Simulation summary

- Fe2O(BO3) warwickite (P2_1/c, monoclinic): r²SCAN+U+rVV10 unit cell volume (Z = 4) 276.4 Å³